DFT results

YSc2CuAl3Ge2 (space group Amm2) / DFT (r2SCAN) / 44 component of the elastic stiffness tensor in Voigt notation 46.9 GPa / 55 component of the elastic stiffness tensor in Voigt notation 84.9 GPa / 66 component of the elastic stiffness tensor in Voigt notation 82.2 GPa
MgPd2PtO6 (space group Cmmm) / DFT (r2SCAN) / 11 component of the elastic stiffness tensor in Voigt notation 333 GPa / 12 component of the elastic stiffness tensor in Voigt notation 144 GPa / 13 component of the elastic stiffness tensor in Voigt notation 128 GPa / 22 component of the elastic stiffness tensor in Voigt notation 345 GPa / 23 component of the elastic stiffness tensor in Voigt notation 129 GPa / 33 component of the elastic stiffness tensor in Voigt notation 290 GPa